DFT results

According to r2SCAN+rVV10, La3Ga (I-42m, no. 121) has a volume of the conventional unit cell (Z = 8) of 1007 Å³.
According to PBEsol, Hf4CN3 (P4/mmm, no. 123) has a volume of the conventional unit cell (8 atoms) of 92.96 Å³.
According to r2SCAN, Hg3O(SO4) (C2, no. 5) has a volume of the conventional unit cell (18 atoms) of 314.1 Å³.
According to r2SCAN, Cu2GaAlO4 (P2/m) has a volume of the conventional unit cell (8 atoms) of 83.20 Å³.
According to CHGNet 0.3.0 (machine-learned potential), CuPt-ordered Ga2SbAs has a volume of the conventional unit cell (hexagonal axes) of 320.6 Å³, a number of formula units Z of 3 and a volume per atom of 26.72 Å³.
At the MACE-MPA-0 (machine-learned potential) level, Cs2InTiH6 (Fm-3m, no. 225) shows a volume of the conventional unit cell (Z = 4) of 741.4 Å³.
At the PBEsol level, LaPdInGa2 (Imm2, no. 44) shows a volume of the conventional unit cell (10 atoms) of 211.1 Å³ and a volume per atom of 21.11 Å³.
According to r2SCAN+rVV10, BaP2 (P21/c) has a volume of the conventional unit cell of 478.8 Å³ and a number of atoms in the cell of 18.
At the PBEsol level, Ti2ZrZn (P4mm, no. 99) shows a volume of the conventional unit cell of 69.23 Å³ and a number of atoms in the cell of 4.
At the vdW-DF-cx level, ZrNbO4 (P-4m2) shows a volume of the conventional unit cell of 65.03 Å³ and a number of atoms in the cell of 6.
According to PBEsol, Hf3NbO8 (Amm2) has a volume of the conventional unit cell (Z = 2) of 256.3 Å³ and a volume per atom of 10.68 Å³.
At the PET-MAD-S 1.6 (machine-learned potential) level, Mg2Pt6B (Fm-3m, no. 225) shows a volume of the conventional unit cell of 531.2 Å³ and a number of atoms in the cell of 36.